First-principles data

vacancy-ordered double perovskite Rb2TeBr6 (space group Fm-3m) by PBEsol → Poisson's ratio (Hill average) 0.283, longitudinal speed of sound in a polycrystal 2.264 km/s, transverse speed of sound in a polycrystal 1.245 km/s, elastic Debye temperature 127.3 K
NbZn2 (space group Fd-3m) by r²SCAN → Poisson's ratio (Hill average) 0.241, longitudinal speed of sound in a polycrystal 5.838 km/s, transverse speed of sound in a polycrystal 3.410 km/s, elastic Debye temperature 459.4 K
AlSb (space group F-43m) by PET-OMAD-S (machine-learned potential) → Poisson's ratio (Hill average) 0.244, longitudinal speed of sound in a polycrystal 4.519 km/s, transverse speed of sound in a polycrystal 2.629 km/s, elastic Debye temperature 282.2 K; vs experimental value: Poisson's ratio = 0.26 (polycrystal, 298 K), longitudinal speed of sound = 4.91 km/s, transverse speed of sound = 2.84 km/s, Debye temperature = 292 K (zincblende, 300 K)
lead selenide (space group Fm-3m), on the lattice of BaSe by PBEsol → Poisson's ratio (Hill average) 0.117, longitudinal speed of sound in a polycrystal 2.474 km/s, transverse speed of sound in a polycrystal 1.630 km/s, elastic Debye temperature 162.2 K; vs experimental value: unstrained PbSe (NaCl type, Fm-3m): longitudinal speed of sound = 3220 m/s, transverse speed of sound = 1760 m/s; unstrained PbSe (cubic, Fm-3m): Debye temperature = 138 K (single crystal); unstrained PbSe (rock salt, Fm-3m): Poisson's ratio = 0.29 (ultrasonic sound velocity)